DFT results

formula	symmetry	functional	result
NaTlMnCl₄	No. 11	r2SCAN+U+rVV10	field gradient Vzz (Mn) -1.85 ×10²¹ V/m²; field gradient's asymmetry (Mn) 0.98; quadrupole coupling size (Mn) 14.8 MHz; highest NQR line (Mn) 3.93 MHz
CaFeCmO₄	No. 36	r2SCAN+U	field gradient Vzz (Ca) -2.87 ×10²¹ V/m²; field gradient's asymmetry (Ca) 0.92; quadrupole coupling size (Ca) 2.83 MHz; highest NQR line (Ca) 0.552 MHz; field gradient Vzz (Fe) 4.75 ×10²¹ V/m²; field gradient's asymmetry (Fe) 0.47
ScRuPdZn	No. 47	r²SCAN	field gradient Vzz (Sc) 1.53 ×10²¹ V/m²; field gradient's asymmetry (Sc) 0.75; quadrupole coupling size (Sc) 8.16 MHz; highest NQR line (Sc) 1.64 MHz; field gradient Vzz (Ru) 5.91 ×10²¹ V/m²; field gradient's asymmetry (Ru) 0.91
ZnTiW(PO4)3	R3c	r2SCAN+U	field gradient Vzz (Zn) -1.96 ×10²¹ V/m²; field gradient's asymmetry (Zn) 0.00; quadrupole coupling size (Zn) 5.77 MHz; highest NQR line (Zn) 1.73 MHz; field gradient Vzz (Ti) 0.36 ×10²¹ V/m²; field gradient's asymmetry (Ti) 0.00
Sc2Mn3Ge	Ama2	r²SCAN	field gradient Vzz (Sc) -2.00 ×10²¹ V/m²; field gradient's asymmetry (Sc) 0.53; quadrupole coupling size (Sc) 10.7 MHz; highest NQR line (Sc) 2.22 MHz; field gradient Vzz (Ge) -3.87 ×10²¹ V/m²; field gradient's asymmetry (Ge) 0.19
EuGa₂Se₂S₂	No. 66	r2SCAN+rVV10	field gradient Vzz (Eu) 5.90 ×10²¹ V/m²; field gradient's asymmetry (Eu) 0.10; quadrupole coupling size (Eu) 129 MHz; highest NQR line (Eu) 38.6 MHz; field gradient Vzz (Ga) -3.13 ×10²¹ V/m²; field gradient's asymmetry (Ga) 0.00
CsSi	No. 142	r²SCAN	field gradient Vzz (Si) -1.15 ×10²¹ V/m²; field gradient's asymmetry (Si) 0.72
Cs₂LiInAs₂	No. 72	r2SCAN+rVV10	field gradient Vzz (As) -13.0 ×10²¹ V/m²; field gradient's asymmetry (As) 0.13; quadrupole coupling size (As) 98.0 MHz; highest NQR line (As) 49.1 MHz
Tl2InPaSe4	P2/m	r2SCAN+rVV10	field gradient Vzz (In) 3.17 ×10²¹ V/m²; field gradient's asymmetry (In) 0.14; quadrupole coupling size (In) 59.1 MHz; highest NQR line (In) 9.83 MHz
Lu2Mo2C3	C2/m	r²SCAN	field gradient Vzz (Lu) -15.3 ×10²¹ V/m²; field gradient's asymmetry (Lu) 0.35; quadrupole coupling size (Lu) 1295 MHz; highest NQR line (Lu) 274 MHz; field gradient Vzz (Mo) -10.2 ×10²¹ V/m²; field gradient's asymmetry (Mo) 0.22
La₇Ru₂Ag₂	No. 65	r²SCAN	field gradient Vzz (Ru) -8.05 ×10²¹ V/m²; field gradient's asymmetry (Ru) 0.42; quadrupole coupling size (Ru) 89.5 MHz; highest NQR line (Ru) 26.0 MHz; field gradient Vzz (Ag) 2.27 ×10²¹ V/m²; field gradient's asymmetry (Ag) 0.75
Dy4Ir7Ge6	Im-3m	r²SCAN	field gradient Vzz (Ge) 1.23 ×10²¹ V/m²; field gradient's asymmetry (Ge) 0.00; quadrupole coupling size (Ge) 5.82 MHz; highest NQR line (Ge) 0.969 MHz
Ac₂PH₂I	No. 164	r²SCAN	field gradient Vzz (Ac) 25.4 ×10²¹ V/m²; field gradient's asymmetry (Ac) 0.00; field gradient Vzz (P) -0.036 ×10²¹ V/m²; field gradient's asymmetry (P) 0.00; field gradient Vzz (H) -0.31 ×10²¹ V/m²; field gradient's asymmetry (H) 0.00
Tb₂Pd₂Pb	No. 127	r²SCAN	field gradient Vzz (Pd) 11.6 ×10²¹ V/m²; field gradient's asymmetry (Pd) 0.23; quadrupole coupling size (Pd) 185 MHz; highest NQR line (Pd) 54.9 MHz; field gradient Vzz (Pb) 21.0 ×10²¹ V/m²; field gradient's asymmetry (Pb) 0.00
BaEuZnTe₃	No. 63	r2SCAN+rVV10	field gradient Vzz (Ba) -4.50 ×10²¹ V/m²; field gradient's asymmetry (Ba) 0.23; quadrupole coupling size (Ba) 25.7 MHz; highest NQR line (Ba) 12.9 MHz; field gradient Vzz (Eu) -0.94 ×10²¹ V/m²; field gradient's asymmetry (Eu) 0.89
MnCrS₄	No. 10	r2SCAN+rVV10	field gradient Vzz (Mn) -0.34 ×10²¹ V/m²; field gradient's asymmetry (Mn) 0.82; quadrupole coupling size (Mn) 2.75 MHz; highest NQR line (Mn) 0.749 MHz; field gradient Vzz (Cr) -0.70 ×10²¹ V/m²; field gradient's asymmetry (Cr) 0.67
Co₄NiGa₅	No. 123	r²SCAN	field gradient Vzz (Ni) -0.62 ×10²¹ V/m²; field gradient's asymmetry (Ni) 0.44; quadrupole coupling size (Ni) 2.44 MHz; highest NQR line (Ni) 1.26 MHz
AgMnCl3	R-3	r2SCAN+U	field gradient Vzz (Cl) -6.21 ×10²¹ V/m²; field gradient's asymmetry (Cl) 0.35; quadrupole coupling size (Cl) 12.3 MHz; highest NQR line (Cl) 6.26 MHz
PbNi(SO4)2	C2/m	r2SCAN+U	field gradient Vzz (S) -0.84 ×10²¹ V/m²; field gradient's asymmetry (S) 0.76; quadrupole coupling size (S) 1.40 MHz; highest NQR line (S) 0.767 MHz
FeBAs₂O₆	No. 15	r2SCAN+U+rVV10	field gradient Vzz (Fe) 7.75 ×10²¹ V/m²; field gradient's asymmetry (Fe) 0.92; field gradient Vzz (B) -0.44 ×10²¹ V/m²; field gradient's asymmetry (B) 0.45; quadrupole coupling size (B) 0.436 MHz; highest NQR line (B) 0.225 MHz
UFeGa₅	No. 123	r²SCAN	field gradient Vzz (Fe) -1.97 ×10²¹ V/m²; field gradient's asymmetry (Fe) 0.00
Ca₈H₂As₄O	No. 139	r²SCAN	field gradient Vzz (H) -0.024 ×10²¹ V/m²; field gradient's asymmetry (H) 0.00; quadrupole coupling size (H) 0.0017 MHz; highest NQR line (H) 0.0013 MHz; field gradient Vzz (O) 4.42 ×10²¹ V/m²; field gradient's asymmetry (O) 0.00
AgSbF₄	No. 109	r²SCAN	field gradient Vzz (Ag) 8.51 ×10²¹ V/m²; field gradient's asymmetry (Ag) 0.69; field gradient Vzz (Sb) -32.6 ×10²¹ V/m²; field gradient's asymmetry (Sb) 0.46; quadrupole coupling size (Sb) 428 MHz; highest NQR line (Sb) 124 MHz
Ba2RhN2	I4/mmm	r²SCAN	field gradient Vzz (N) -5.70 ×10²¹ V/m²; field gradient's asymmetry (N) 0.26; quadrupole coupling size (N) 2.82 MHz; highest NQR line (N) 2.29 MHz
Li₅AuO₄	No. 12	r²SCAN	field gradient Vzz (O) 13.2 ×10²¹ V/m²; field gradient's asymmetry (O) 0.12; quadrupole coupling size (O) 8.19 MHz; highest NQR line (O) 2.45 MHz
AgCuBr₃	No. 15	r2SCAN+U+rVV10	field gradient Vzz (Cu) -0.99 ×10²¹ V/m²; field gradient's asymmetry (Cu) 0.57; quadrupole coupling size (Cu) 5.26 MHz; highest NQR line (Cu) 2.77 MHz
RhPS	P213	r²SCAN	field gradient Vzz (Rh) -4.14 ×10²¹ V/m²; field gradient's asymmetry (Rh) 0.00; field gradient Vzz (P) 9.58 ×10²¹ V/m²; field gradient's asymmetry (P) 0.00; field gradient Vzz (S) 8.23 ×10²¹ V/m²; field gradient's asymmetry (S) 0.00
PbSnGeBr₆	No. 102	r2SCAN+rVV10	field gradient Vzz (Pb) -4.84 ×10²¹ V/m²; field gradient's asymmetry (Pb) 0.59; field gradient Vzz (Sn) -1.84 ×10²¹ V/m²; field gradient's asymmetry (Sn) 0.34; field gradient Vzz (Ge) 0.85 ×10²¹ V/m²; field gradient's asymmetry (Ge) 0.72
ZrMoMn	No. 74	r²SCAN	field gradient Vzz (Zr) -1.80 ×10²¹ V/m²; field gradient's asymmetry (Zr) 0.13; quadrupole coupling size (Zr) 7.67 MHz; highest NQR line (Zr) 2.29 MHz; field gradient Vzz (Mo) 8.26 ×10²¹ V/m²; field gradient's asymmetry (Mo) 0.16
CaPd₂Ga	No. 166	r²SCAN	field gradient Vzz (Ca) -3.32 ×10²¹ V/m²; field gradient's asymmetry (Ca) 0.00; quadrupole coupling size (Ca) 3.28 MHz; highest NQR line (Ca) 0.702 MHz; field gradient Vzz (Pd) 8.20 ×10²¹ V/m²; field gradient's asymmetry (Pd) 0.00
LiBa₂Ag₄Al₅	No. 38	r²SCAN	field gradient Vzz (Li) 0.12 ×10²¹ V/m²; field gradient's asymmetry (Li) 0.51; quadrupole coupling size (Li) 0.115 MHz; highest NQR line (Li) 0.060 MHz
CoAlPaO₆	No. 149	r2SCAN+U	field gradient Vzz (Co) 14.6 ×10²¹ V/m²; field gradient's asymmetry (Co) 0.00; quadrupole coupling size (Co) 148 MHz; highest NQR line (Co) 31.7 MHz; field gradient Vzz (Al) 0.41 ×10²¹ V/m²; field gradient's asymmetry (Al) 0.00